Computed values

MoO3 (space group R3c) | DFT-r2SCAN | vibrational entropy S_vib at T = 50 K 4.8 J/(mol K) | vibrational entropy S_vib at T = 100 K 18.0 J/(mol K) | vibrational entropy S_vib at T = 200 K 48.4 J/(mol K) | vibrational entropy S_vib at T = 298 K 74.4 J/(mol K) | vibrational entropy S_vib at T = 600 K 131.6 J/(mol K) | vibrational entropy S_vib at T = 1000 K 179.2 J/(mol K); vs experiment: MoO3 (orthorhombic, Pnma): standard entropy = 77.7 J/(mol K) (298 K)
hcp Ru | DFT-r2SCAN | vibrational entropy S_vib at T = 50 K 1.0 J/(mol K) | vibrational entropy S_vib at T = 100 K 6.6 J/(mol K) | vibrational entropy S_vib at T = 200 K 18.8 J/(mol K) | vibrational entropy S_vib at T = 298 K 27.6 J/(mol K) | vibrational entropy S_vib at T = 600 K 44.3 J/(mol K) | vibrational entropy S_vib at T = 1000 K 56.9 J/(mol K); vs experiment: standard entropy = 28.9 J/(mol K) (hcp, 298 K)
double perovskite Nd2CoMnO6 | r2SCAN+U | vibrational entropy S_vib at T = 50 K 12 J/(mol K) | vibrational entropy S_vib at T = 100 K 47 J/(mol K) | vibrational entropy S_vib at T = 200 K 129 J/(mol K) | vibrational entropy S_vib at T = 298 K 200 J/(mol K) | vibrational entropy S_vib at T = 600 K 353 J/(mol K) | vibrational entropy S_vib at T = 1000 K 476 J/(mol K)
La3Ni (space group Pnma) | DFT-r2SCAN | vibrational entropy S_vib at T = 50 K 51.2 J/(mol K) | vibrational entropy S_vib at T = 100 K 107.6 J/(mol K) | vibrational entropy S_vib at T = 200 K 172.8 J/(mol K) | vibrational entropy S_vib at T = 298 K 212.0 J/(mol K) | vibrational entropy S_vib at T = 600 K 281.2 J/(mol K) | vibrational entropy S_vib at T = 1000 K 332.0 J/(mol K)
SrTaAsO6 (space group P312) | DFT-r2SCAN | vibrational entropy S_vib at T = 50 K 16.2 J/(mol K) | vibrational entropy S_vib at T = 100 K 49.5 J/(mol K) | vibrational entropy S_vib at T = 200 K 117.0 J/(mol K) | vibrational entropy S_vib at T = 298 K 175.5 J/(mol K) | vibrational entropy S_vib at T = 600 K 307.8 J/(mol K) | vibrational entropy S_vib at T = 1000 K 415.8 J/(mol K)
CeScO3 (space group Pnma) | r2SCAN+U | vibrational entropy S_vib at T = 50 K 7.5 J/(mol K) | vibrational entropy S_vib at T = 100 K 27.5 J/(mol K) | vibrational entropy S_vib at T = 200 K 71.5 J/(mol K) | vibrational entropy S_vib at T = 298 K 108.5 J/(mol K) | vibrational entropy S_vib at T = 600 K 186.0 J/(mol K) | vibrational entropy S_vib at T = 1000 K 247.5 J/(mol K)
RbAuF4 (space group I4/mcm) | DFT-r2SCAN | vibrational entropy S_vib at T = 50 K 42.6 J/(mol K) | vibrational entropy S_vib at T = 100 K 90.0 J/(mol K) | vibrational entropy S_vib at T = 200 K 159.0 J/(mol K) | vibrational entropy S_vib at T = 298 K 207.6 J/(mol K) | vibrational entropy S_vib at T = 600 K 304.2 J/(mol K) | vibrational entropy S_vib at T = 1000 K 378.6 J/(mol K)
Sr3LaMn2W2O12 (space group P1) | r2SCAN+U | vibrational entropy S_vib at T = 50 K 38 J/(mol K) | vibrational entropy S_vib at T = 100 K 134 J/(mol K) | vibrational entropy S_vib at T = 200 K 322 J/(mol K) | vibrational entropy S_vib at T = 298 K 472 J/(mol K) | vibrational entropy S_vib at T = 600 K 782 J/(mol K) | vibrational entropy S_vib at T = 1000 K 1028 J/(mol K)
RbGd2CuSe4 (space group Cmcm) | r2SCAN+rVV10 | vibrational entropy S_vib at T = 50 K 48.8 J/(mol K) | vibrational entropy S_vib at T = 100 K 133.6 J/(mol K) | vibrational entropy S_vib at T = 200 K 252.8 J/(mol K) | vibrational entropy S_vib at T = 298 K 328.8 J/(mol K) | vibrational entropy S_vib at T = 600 K 465.6 J/(mol K) | vibrational entropy S_vib at T = 1000 K 567.2 J/(mol K)
Ba2GdInSe5 (space group Cmc21) | r2SCAN+rVV10 | vibrational entropy S_vib at T = 50 K 61.2 J/(mol K) | vibrational entropy S_vib at T = 100 K 160.2 J/(mol K) | vibrational entropy S_vib at T = 200 K 296.1 J/(mol K) | vibrational entropy S_vib at T = 298 K 381.6 J/(mol K) | vibrational entropy S_vib at T = 600 K 536.4 J/(mol K) | vibrational entropy S_vib at T = 1000 K 649.8 J/(mol K)
Mn3GaVSe8 (space group R3m) | DFT-r2SCAN | vibrational entropy S_vib at T = 50 K 61 J/(mol K) | vibrational entropy S_vib at T = 100 K 177 J/(mol K) | vibrational entropy S_vib at T = 200 K 358 J/(mol K) | vibrational entropy S_vib at T = 298 K 477 J/(mol K) | vibrational entropy S_vib at T = 600 K 698 J/(mol K) | vibrational entropy S_vib at T = 1000 K 862 J/(mol K)
hexagonal Y2O2S (space group P-3m1) | DFT-r2SCAN | vibrational entropy S_vib at T = 50 K 5.0 J/(mol K) | vibrational entropy S_vib at T = 100 K 24.5 J/(mol K) | vibrational entropy S_vib at T = 200 K 71.0 J/(mol K) | vibrational entropy S_vib at T = 298 K 109.5 J/(mol K) | vibrational entropy S_vib at T = 600 K 188.5 J/(mol K) | vibrational entropy S_vib at T = 1000 K 250.5 J/(mol K)
ZrSe3 (space group P21/m) | r2SCAN+rVV10 | vibrational entropy S_vib at T = 50 K 17.6 J/(mol K) | vibrational entropy S_vib at T = 100 K 52.0 J/(mol K) | vibrational entropy S_vib at T = 200 K 106.8 J/(mol K) | vibrational entropy S_vib at T = 298 K 143.6 J/(mol K) | vibrational entropy S_vib at T = 600 K 211.2 J/(mol K) | vibrational entropy S_vib at T = 1000 K 261.6 J/(mol K)
CaZn2TeO6 (space group R3) | DFT-r2SCAN | vibrational entropy S_vib at T = 50 K 16 J/(mol K) | vibrational entropy S_vib at T = 100 K 56 J/(mol K) | vibrational entropy S_vib at T = 200 K 138 J/(mol K) | vibrational entropy S_vib at T = 298 K 207 J/(mol K) | vibrational entropy S_vib at T = 600 K 357 J/(mol K) | vibrational entropy S_vib at T = 1000 K 479 J/(mol K)
MgHgS2 (space group Cm) | DFT-r2SCAN | vibrational entropy S_vib at T = 50 K 28.8 J/(mol K) | vibrational entropy S_vib at T = 100 K 57.6 J/(mol K) | vibrational entropy S_vib at T = 200 K 105.6 J/(mol K) | vibrational entropy S_vib at T = 298 K 140.0 J/(mol K) | vibrational entropy S_vib at T = 600 K 206.4 J/(mol K) | vibrational entropy S_vib at T = 1000 K 256.4 J/(mol K)
YPdF5 (space group P-1) | DFT-r2SCAN | vibrational entropy S_vib at T = 50 K 27.3 J/(mol K) | vibrational entropy S_vib at T = 100 K 71.4 J/(mol K) | vibrational entropy S_vib at T = 200 K 145.6 J/(mol K) | vibrational entropy S_vib at T = 298 K 201.6 J/(mol K) | vibrational entropy S_vib at T = 600 K 313.6 J/(mol K) | vibrational entropy S_vib at T = 1000 K 400.4 J/(mol K)
Ca2MnZrO6 (space group P21/c) | r2SCAN+U | vibrational entropy S_vib at T = 50 K 6 J/(mol K) | vibrational entropy S_vib at T = 100 K 36 J/(mol K) | vibrational entropy S_vib at T = 200 K 113 J/(mol K) | vibrational entropy S_vib at T = 298 K 183 J/(mol K) | vibrational entropy S_vib at T = 600 K 334 J/(mol K) | vibrational entropy S_vib at T = 1000 K 456 J/(mol K)
Y2OS2 (space group P21/c) | DFT-r2SCAN | vibrational entropy S_vib at T = 50 K 8.5 J/(mol K) | vibrational entropy S_vib at T = 100 K 35.0 J/(mol K) | vibrational entropy S_vib at T = 200 K 89.0 J/(mol K) | vibrational entropy S_vib at T = 298 K 130.5 J/(mol K) | vibrational entropy S_vib at T = 600 K 211.5 J/(mol K) | vibrational entropy S_vib at T = 1000 K 274.0 J/(mol K)
CsAcMo2O8 (space group P-3m1) | DFT-r2SCAN | vibrational entropy S_vib at T = 50 K 78 J/(mol K) | vibrational entropy S_vib at T = 100 K 161 J/(mol K) | vibrational entropy S_vib at T = 200 K 283 J/(mol K) | vibrational entropy S_vib at T = 298 K 371 J/(mol K) | vibrational entropy S_vib at T = 600 K 550 J/(mol K) | vibrational entropy S_vib at T = 1000 K 695 J/(mol K)
MnAuO3 (space group P21/m) | r2SCAN+U | vibrational entropy S_vib at T = 50 K 7.5 J/(mol K) | vibrational entropy S_vib at T = 100 K 26.0 J/(mol K) | vibrational entropy S_vib at T = 200 K 64.5 J/(mol K) | vibrational entropy S_vib at T = 298 K 98.0 J/(mol K) | vibrational entropy S_vib at T = 600 K 171.5 J/(mol K) | vibrational entropy S_vib at T = 1000 K 232.0 J/(mol K)
Mg3ZnV8O16 (space group C2) | r2SCAN+U | vibrational entropy S_vib at T = 50 K 11 J/(mol K) | vibrational entropy S_vib at T = 100 K 70 J/(mol K) | vibrational entropy S_vib at T = 200 K 249 J/(mol K) | vibrational entropy S_vib at T = 298 K 428 J/(mol K) | vibrational entropy S_vib at T = 600 K 840 J/(mol K) | vibrational entropy S_vib at T = 1000 K 1179 J/(mol K)
TiFeAs (space group P-62m) | DFT-r2SCAN | vibrational entropy S_vib at T = 50 K 4.5 J/(mol K) | vibrational entropy S_vib at T = 100 K 21.0 J/(mol K) | vibrational entropy S_vib at T = 200 K 56.1 J/(mol K) | vibrational entropy S_vib at T = 298 K 81.9 J/(mol K) | vibrational entropy S_vib at T = 600 K 131.7 J/(mol K) | vibrational entropy S_vib at T = 1000 K 169.5 J/(mol K)
β-Si3N4 | DFT-r2SCAN | vibrational entropy S_vib at T = 50 K 0.7 J/(mol K) | vibrational entropy S_vib at T = 100 K 6.3 J/(mol K) | vibrational entropy S_vib at T = 200 K 30.8 J/(mol K) | vibrational entropy S_vib at T = 298 K 60.2 J/(mol K) | vibrational entropy S_vib at T = 600 K 143.5 J/(mol K) | vibrational entropy S_vib at T = 1000 K 221.2 J/(mol K); vs experiment: Si3N4 (phase not stated): standard entropy = 64.2 J/(mol K) (298.15 K)
Ga2SnO4 (space group Ama2) | DFT-r2SCAN | vibrational entropy S_vib at T = 50 K 17.5 J/(mol K) | vibrational entropy S_vib at T = 100 K 50.4 J/(mol K) | vibrational entropy S_vib at T = 200 K 111.3 J/(mol K) | vibrational entropy S_vib at T = 298 K 160.3 J/(mol K) | vibrational entropy S_vib at T = 600 K 265.3 J/(mol K) | vibrational entropy S_vib at T = 1000 K 350.0 J/(mol K)